Computed values

Mg₆W [Fm-3m]
functional: PBEsol
cell volume (Z = 4): 603.5 Å³
volume per atom: 21.55 Å³